Simulation summary

## CoMnP4 [P2/m]
PBEsol+DMFT results
Sommerfeld coefficient γ: 12.918 mJ/(mol K²)

## HfZr3Pd2 [P4mm]
r2SCAN, harmonic, at constant volume results
CV(298 K) from r2SCAN harmonic phonons: 144.6 J/(mol K)